Simulation summary

With PET-OMAD-S (machine-learned potential), we obtain for Cu3Si2 [R-3m, rhombohedral] (+3.38% [0001]/[1-100] shear strain) a lowest optical phonon at the zone centre (negative if imaginary) of 81.21 cm⁻¹.
With PBEsol, we obtain for Co2SmGe2 [I4/mmm, tetragonal] a density of 8.78 g/cm³ and a states at Fermi level of 0.63 per eV per atom.
Calculations on ordered PdGa0.5Al0.5 [P21, monoclinic] with r2SCAN yield an elastic constant (C11) of 253 GPa, an elastic constant (C12) of 112 GPa, an elastic constant (C13) of 113 GPa, an elastic constant (C22) of 254 GPa, an elastic constant (C23) of 114 GPa and an elastic constant (C33) of 250 GPa.
With r2SCAN, we obtain for In4ZnAg3Ba2 [P-4m2, tetragonal] a width of hyperbolic range of 0.00 eV and a mean interband ε2 from 800 to 2500 nm of 34.
Calculations on AuAgCl4 [C2/c, monoclinic] with r2SCAN and r2SCAN+rVV10 yield an electronic permittivity of 4.74, an ionic permittivity of 1.91, a refractive index of 2.18, a birefringence of 0.418, a reflectance below the gap of 0.137 and an electronic polarisability of 19.1 Å³ per formula unit.
Calculations on Os2EuP2 [I4/mmm, tetragonal] with r2SCAN yield a sizes of spin moments (with spin-orbit coupling, Eu) of 6.76 μB and a net spin moment (with spin-orbit coupling) of 6.83 μB per formula unit.
Calculations on InCeTe2 [R-3m, rhombohedral] with r2SCAN+rVV10 yield a theoretical least direct gap of 0.68 eV and a theoretical band gap with spin-orbit coupling of 0.47 eV.
With r2SCAN+rVV10, we obtain for Mg2Ba2P3 [C2/m, monoclinic] (calculated at 600 K) a cubic forces at classical thermal displacements percent of harmonic of 27, a four phonon percent of heat carrying phonons scattering of 12 and a tunnelling percent of conductivity of 13.
Calculations on CaMgAl [Imma] with r2SCAN, for the best-conducting or the mean polarisation yield an energy of the lowest plasmon for the best-conducting or the mean polarisation of 11.52 eV.
With r2SCAN with spin–orbit coupling, we obtain for Bi2ZnCaSr [Cmc21, orthorhombic] (remark: The undoped crystal's own electrons and holes change the coefficient by 10 μV/K or more up to 10¹⁹ per cm³ at 300 K, up to 10²⁰ at 600 K and up to 10²⁰ at 900 K, and the second set's often at heavier doping and lower temperature too. Those values, of which some even have their sign reversed, hang on the overlap, and on giving electrons and holes the same relaxation time. r2SCAN can close a real gap. HSE06 gives these bands no gap) a undoped Seebeck coefficient (300 K) of -9 μV/K, a undoped Seebeck coefficient (600 K) of -17 μV/K and a undoped Seebeck coefficient (900 K) of -22 μV/K.
Calculations on LaGaO3(120) (orthorhombic perovskite type) covered by Sn(100) with r2SCAN+rVV10 (remark: this method failed a lab check: a work of adhesion's change between two substrates) yield a work of separation of 0.66 J/m², a work of adhesion (at most twice the metal's surface energy) of 0.66 J/m² and a contact angle of 84 degrees.
With r2SCAN, we obtain for Hf5C4O [C2/m, monoclinic] a bulk modulus of 240 GPa.